Simulation summary

Within DFT (r2SCAN), Ag2SiO3 (silver metasilicate) (P2_12_12_1, No. 19) is found to have a cell volume V of 322.3 Å³ and a number of formula units Z of 4.
Within DFT-LDA, Cu1 Ga1 Pt2 (P4/mmm, No. 123) is found to have a cell volume V (Z = 1) of 54.13 Å³ and a volume per atom of 13.53 Å³.
ZrS2 (zirconium disulfide) (P-3m1, No. 164) was studied in PBE+D3(BJ), where its cell volume V equals 65.34 Å³ and its number of formula units Z equals 1.
Within optB88-vdW, Pd4Al3 (Immm) is found to have a cell volume V of 212.2 Å³ and a number of atoms in the cell of 14.
Within DFT (r2SCAN), Al1 Br10 K3 Zr1 (R3m, No. 160) is found to have a cell volume V (hexagonal axes) of 1875 Å³ and a number of atoms in the cell of 45.
Within MACE-MPA-0 (machine-learned potential), Al4 Ga3 In1 N8 (Cm, No. 8) is found to have a cell volume V of 372.9 Å³ and a number of formula units Z of 2.
Within DFT (PBE), Ca1 Cd1 F4 (R-3m, No. 166) is found to have a cell volume V (hexagonal axes) of 250.3 Å³ and a number of atoms in the cell of 18.
F6 In1 Sr1 (Fm-3m, No. 225) was studied in DFT-LDA, where its cell volume V (Z = 4) equals 670.2 Å³ and its volume per atom equals 20.94 Å³.